Computed values

formula  symmetry  functional  remark  result
BiIn₂WO₈ (bismuth indium tungsten oxide)  No. 65  r2SCAN  -  energy above hull (E_hull) 70 meV/atom; cohesive energy per atom 4.93 eV/atom; D(EF) 0.12 per eV per atom; bare electronic specific heat coefficient γ 3.5 mJ/(mol K²); calculated density 7.99 g cm⁻³; SOC-corrected formation energy -1.734 eV/atom
RuAsTe  P21/c  r2SCAN  -  S_vib(50 K) 5.4 J/(mol K); S_vib(100 K) 24.6 J/(mol K); S_vib(200 K) 62.1 J/(mol K); S_vib(298 K) 88.8 J/(mol K); S_vib(600 K) 139.2 J/(mol K); S_vib(1000 K) 177.0 J/(mol K)
Y₂Hf₃Zn₂ intermetallic  No. 160  r2SCAN  -  energy above hull (E_hull) 91 meV/atom; cohesive energy per atom 4.45 eV/atom; D(EF) 0.53 per eV per atom; bare electronic specific heat coefficient γ 8.75 mJ/(mol K²); calculated density 8.95 g cm⁻³; SOC-corrected formation energy -0.128 eV/atom
CeYb3S6  P21/m  r2SCAN+rVV10  -  energy above hull (E_hull) 24 meV/atom; cohesive energy per atom 5.15 eV/atom; D(EF) 1.29 per eV per atom; bare electronic specific heat coefficient γ 30.5 mJ/(mol K²); calculated density 6.26 g cm⁻³; SOC-corrected formation energy -2.220 eV/atom
V2CSb  P63/mmc  PBEsol+DMFT  -  γel 13.308 mJ/(mol K²)
Cd₄Be₃Si₃O₁₂Se  No. 218  r2SCAN  -  S_vib(50 K) 39 J/(mol K); S_vib(100 K) 122 J/(mol K); S_vib(200 K) 281 J/(mol K); S_vib(298 K) 416 J/(mol K); S_vib(600 K) 729 J/(mol K); S_vib(1000 K) 998 J/(mol K)
Ag₂Zn(CO₃)₂  No. 148  r2SCAN  -  isochoric molar heat capacity at 50 K 57 J/(mol K); isochoric molar heat capacity at 100 K 111 J/(mol K); isochoric molar heat capacity at 200 K 160 J/(mol K); isochoric molar heat capacity at 298 K 187 J/(mol K); isochoric molar heat capacity at 600 K 234 J/(mol K); isochoric molar heat capacity at 1000 K 256 J/(mol K)
LaMg₉Zn₂ intermetallic  No. 141  r2SCAN  -  energy above hull (E_hull) 15 meV/atom; cohesive energy per atom 1.97 eV/atom; D(EF) 0.39 per eV per atom; bare electronic specific heat coefficient γ 11.0 mJ/(mol K²); calculated density 3.02 g cm⁻³
chalcopyrite BeGeN₂  -  r2SCAN  -  isochoric molar heat capacity at 50 K 2.8 J/(mol K); isochoric molar heat capacity at 100 K 12.8 J/(mol K); isochoric molar heat capacity at 200 K 37.2 J/(mol K); isochoric molar heat capacity at 298 K 58.0 J/(mol K); isochoric molar heat capacity at 600 K 85.2 J/(mol K); isochoric molar heat capacity at 1000 K 94.0 J/(mol K)
Sr₂PtIn intermetallic  No. 38  r2SCAN  -  energy above hull (E_hull) 77 meV/atom; cohesive energy per atom 3.60 eV/atom; D(EF) 0.63 per eV per atom; bare electronic specific heat coefficient γ 5.96 mJ/(mol K²); calculated density 6.43 g cm⁻³; SOC-corrected formation energy -0.661 eV/atom
melt-quenched amorphous W₅₂Ni₃₇Al₁₁  -  r2SCAN  a learned potential made the glass; some cells are partly ordered  total DOS at the Fermi level 0.71 per eV per atom; band-structure Sommerfeld coefficient γ_band 2.0 ×10⁻⁴ k_B/K per atom
V₂GaN MAX phase  -  r2SCAN, harmonic, at constant volume  -  harmonic heat capacity at 298 K by r2SCAN 82.0 J/(mol K)
NbMnCoGa intermetallic  No. 119  r2SCAN  -  energy above hull (E_hull) 183 meV/atom; cohesive energy per atom 4.46 eV/atom; D(EF) 0.60 per eV per atom; bare electronic specific heat coefficient γ 5.68 mJ/(mol K²); calculated density 8.42 g cm⁻³
Ba2As6O11  P1  r2SCAN  -  S_vib(50 K) 68 J/(mol K); S_vib(100 K) 175 J/(mol K); S_vib(200 K) 355 J/(mol K); S_vib(298 K) 494 J/(mol K); S_vib(600 K) 783 J/(mol K); S_vib(1000 K) 1013 J/(mol K)
AuGe (gold germanide)  No. 65  a learned potential, harmonic, at constant volume, without any electrons' part, on a structure that the potential relaxed and DFT didn't  -  harmonic heat capacity at 298 K by a learned potential 47.4 J/(mol K)
HfZr₂Ga intermetallic  No. 123  r2SCAN  -  energy above hull (E_hull) 83 meV/atom; cohesive energy per atom 5.46 eV/atom; D(EF) 0.70 per eV per atom; bare electronic specific heat coefficient γ 6.56 mJ/(mol K²); calculated density 8.82 g cm⁻³; SOC-corrected formation energy -0.314 eV/atom